Within DFT (r2SCAN), PtGa2MoO6 [Cmmm, orthorhombic] is found to have a unit cell volume (20 atoms) of 209.2 Å³.
ZrGe [Cmcm, orthorhombic] was studied in DFT (r2SCAN), where its unit cell volume equals 150.2 Å³ and its number of formula units Z equals 4.
In2GaSbN4 [Amm2, orthorhombic] was studied in DFT (PBEsol), where its unit cell volume equals 234.1 Å³ and its number of formula units Z equals 2.
Within DFT (PBEsol), PtPdSi [F-43m, cubic] is found to have a unit cell volume (Z = 4) of 182.0 Å³.
LaHgPb [P63/mmc] was studied in DFT (r2SCAN), where its unit cell volume (Z = 4) equals 358.0 Å³.
BaMg2Zr2O7 [I4/mmm, tetragonal] was studied in DFT (r2SCAN), where its unit cell volume (Z = 2) equals 308.6 Å³.
CuAl2PN4 [Pnma, orthorhombic] was studied in DFT (r2SCAN), where its unit cell volume equals 325.8 Å³, its number of atoms in the cell equals 32 and its volume per atom equals 10.18 Å³.
Within DFT (r2SCAN), Mg2Rh5GeP2 [P4/mbm] is found to have a unit cell volume (Z = 2) of 287.8 Å³.
Within mBEEF, BaSrTl2I6 [R3] is found to have a unit cell volume (hexagonal axes) of 1557 Å³, a number of atoms in the cell of 30 and a volume per atom of 51.91 Å³.
Sn2GeRuS4 [Cmc2_1, orthorhombic] was studied in DFT (r2SCAN), where its unit cell volume equals 758.4 Å³ and its number of formula units Z equals 4.
Within DFT (PBE), LiTaW2B6 [P-1, triclinic] is found to have a unit cell volume (Z = 2) of 188.4 Å³.
NbSb2 [C2/m, monoclinic] was studied in DFT (r2SCAN), where its unit cell volume equals 274.6 Å³, its number of formula units Z equals 4 and its volume per atom equals 22.88 Å³.
Within DFT (r2SCAN), monoclinic Mg4Zn7 is found to have a unit cell volume (Z = 10) of 1789 Å³ and a volume per atom of 16.26 Å³.
Within HSE12s, Au4Cu4Ge [I4/mmm, tetragonal] is found to have a unit cell volume of 275.4 Å³ and a number of atoms in the cell of 18.
Within DFT (r2SCAN), Ga3Pt [Pm-3n] is found to have a unit cell volume (8 atoms) of 125.2 Å³.
Within DFT (r2SCAN), FeZrF6 [Fm-3m] is found to have a unit cell volume of 538.6 Å³ and a number of formula units Z of 4.